crystal, space group, case, method, remark, result
Bi2WO4(TeO3)2, C2/c, "Te on Bi's site, in the growth that favours it most", r2SCAN+rVV10 with HSE06 band edges, -, formation energy with Fermi level in mid gap 0.33 eV
Sr2PdAu3Ga4, P-4m2, -, r²SCAN, -, nearest neighbours (Au–Ga) 2.56 Å; nearest neighbours (Pd–Ga) 2.56 Å; nearest neighbours (Sr–Au) 3.41 Å
Hf2NiRhCu2Al2, "P-4m2, No. 115", -, r²SCAN, -, energy of formation -0.59 eV per atom
Na2BaUF8, "P1, No. 1", -, r2SCAN+U shifted to the HSE06 gap, -, refractive index at long wavelengths 1.48; electronic permittivity 2.19; refractive index at 589 nm 1.49; birefringence at long wavelengths 0.026; birefringence at 589 nm 0.028; Abbe number 75
In4Ga3P2As5, "R3m, No. 160", "neutral vacant As site (site 1 of 5), simulation box of 42 atoms", LDA, "doubtful: the moment doesn't fit the electron count, so bands are partly filled on this k-mesh", computed gap between filled and empty levels 0.000 eV
ZrGe, "Cmcm, No. 63", "neutral vacant Zr site, Zr-rich limit, 24-atom supercell", PBEsol, -, defect formation energy 2.92 eV
orthorhombic Al2W3O12, -, -, r²SCAN, -, energy of formation -2.59 eV per atom
Sr6In5Ga, "Cmmm, No. 65", -, r²SCAN, -, volume 32.7 Å³ per atom
(HCl)(HI), "Cm, No. 8", -, r2SCAN+rVV10, -, mean Bader basin volume (H) 6.1 Å³; mean Bader basin volume (I) 47.7 Å³; mean Bader basin volume (Cl) 35.4 Å³
AgCuHgZnBr6, "C2, No. 5", -, r2SCAN+rVV10, -, density 5.49 g/cm³; cohesive energy 2.44 eV/atom
NaLiCrCl6, P312, -, r2SCAN+U, -, "electrons per atom (filled shells, Cr 3d) 4.4; band centre from the Fermi level (filled shells, Cr 3d) -2.36 eV; electrons per atom (filled shells, Cl 3p) 5.5; band centre from the Fermi level (filled shells, Cl 3p) -1.70 eV"
Gd2Co2Al, "Immm, No. 71", -, r²SCAN, -, plasma frequency 3.49 eV; rms Fermi velocity 3.44 ×10⁵ m/s; resistivity times mean free path 15.9 ×10⁻¹⁶ Ω m²; lowest plasma frequency 2.63 eV; highest plasma frequency 4.18 eV; resistivity times mean free path along best axis 12.2 ×10⁻¹⁶ Ω m²
NiTeF6, "R-3, No. 148", -, HSE06, -, sizes of the largest moments within atomic spheres (Ni) 1.76 μB
Bi2Se3O10, "C2/c, No. 15", "Ni on the Se site (3-fold site), 1 out of 6", PBEsol, -, lattice constant a 15.76 Å; lattice constant b 7.685 Å; lattice constant c 8.046 Å; mean distance from the doped site to its 3 nearest neighbours 1.730 Å; change in volume per atom 2.036 %
Ti4As3, "I-43d, No. 220", -, r²SCAN, -, plasma energy 2.6 eV; root mean square Fermi speed 0.23 ×10⁶ m/s; coupling weighted logarithmic mean phonon energy 20 meV; coupling weighted root mean square phonon energy 22 meV; lambda times mean square phonon energy 380 meV²; phonon energy below which half of lambda lies 21 meV
Sr4SnN4, "P-1, No. 2", -, strained cells' stresses (r2SCAN+U), -, "longitudinal modulus, as AMSET was given it 120 GPa"